DFT results

Ag2PbO2 (silver plumbite) in #15, hole transport | HSE06 with spin–orbit coupling | Seebeck coefficient at 600 K (doping 1e+18 per cm³): 710 μV/K | Seebeck coefficient at 600 K (doping 1e+19 per cm³): 511 μV/K | Seebeck coefficient at 600 K (doping 1e+20 per cm³): 314 μV/K | Seebeck coefficient at 600 K (doping 1e+21 per cm³): 129 μV/K